Zr2Ni(110) on a PdSb2(100) substrate, lattice match 2; r2SCAN+rVV10; W_sep: 2.92 J/m^2; minimum interfacial distance: 2.67 Å; contact potential difference: -1.12 eV
Fd-3m Ge(110) on Fd-3m Si(110), fit 3; r2SCAN+rVV10; W_sep: 3.22 J/m^2; minimum distance across the interface: 2.39 Å